Computed values

Ag2Ga13 (R-3m) was studied in r2SCAN meta-GGA, where its ΔE_hull equals 111 meV atom⁻¹, its cohesive energy of the solid equals 2.73 eV/atom, its electronic density of states at the Fermi level N(EF) equals 0.31 per eV per atom, its γ_bare equals 10.9 mJ/(mol K²) and its density equals 6.46 g/cm^3.
LuAu4 (I4/m) was studied in r2SCAN meta-GGA, where its ΔE_hull equals 0.0 meV atom⁻¹, its cohesive energy of the solid equals 4.22 eV/atom, its electronic density of states at the Fermi level N(EF) equals 0.27 per eV per atom, its γ_bare equals 3.20 mJ/(mol K²), its density equals 17.25 g/cm^3 and its spin-orbit-corrected formation energy per atom equals -0.627 eV/atom.
Within r2SCAN meta-GGA, Pd15Bi4Sb (P4/mmm) is found to have a ΔE_hull of 40 meV atom⁻¹, a cohesive energy of the solid of 3.90 eV/atom, an electronic density of states at the Fermi level N(EF) of 0.92 per eV per atom, a γ_bare of 43.2 mJ/(mol K²), a density of 12.42 g/cm^3 and a spin-orbit-corrected formation energy per atom of -0.193 eV/atom.
BiMn2Se4 (Cmcm) was studied in r2SCAN meta-GGA, where its ΔE_hull equals 52 meV atom⁻¹, its cohesive energy of the solid equals 3.34 eV/atom, its electronic density of states at the Fermi level N(EF) equals 0.29 per eV per atom, its γ_bare equals 4.83 mJ/(mol K²), its density equals 6.66 g/cm^3 and its spin-orbit-corrected formation energy per atom equals -0.613 eV/atom.